{"compound": "Ag2S2O7", "space_group": "P-1", "method": "HSE06", "high-frequency dielectric constant": 2.87, "n": 1.70, "birefringence δ": 0.036, "reflectance R (hν < Eg)": 0.067, "electronic part of the polarisability (αel) [Å³ per formula unit]": 13.1}
{"compound": "MgNiGeO₄", "space_group": "Imma, no. 74", "method": "HSE06", "high-frequency dielectric constant": 3.61, "n": 1.90, "birefringence δ": 0.038, "reflectance R (hν < Eg)": 0.096, "electronic part of the polarisability (αel) [Å³ per formula unit]": 7.78}